{"compound": "ordered WSe1.5Te0.5", "space_group": "P3m1, trigonal", "method": "PET-OMat-S+D3(BJ) (machine-learned potential)", "unit cell volume [Å³]": 126.3, "number of atoms in the cell": 6}